Computed values

[r2SCAN] hexagonal diamond Si (P6_3/mmc, #194), T/K = 300: phonon frequency below which 50% of the heat is carried = 102 cm-1, phonon frequency below which 90% of the heat is carried = 217 cm-1